Simulation summary

r2SCAN gives GaAl2P3 (gallium aluminum phosphide) in P3m1, #156 (-3.6% isotropic strain within the (0001) plane) a (0001) out-of-plane strain of 1.856 %.

r2SCAN predicts that ordered Cs0.5Rb0.5LaO2 in P-6m2, #187 (+3% isotropic strain within the (0001) plane) has a (0001) out-of-plane strain of -1.739 %.

r2SCAN+D3(BJ) gives CuAgIrBr6 (copper silver iridium bromide) in R3, #146 (+2.4% isotropic strain within the (0001) plane) a (0001) out-of-plane strain of -2.297 %.

HSE06+D3 gives Sc2CF2 in R-3m, #166 (+2.25% isotropic strain within the (0001) plane) a (0001) out-of-plane strain of -1.040 %.

r2SCAN predicts that PbGeSi in P-3m1 (-2.4% biaxial strain in the (0001) plane) has a (0001) out-of-plane strain of 4.253 %.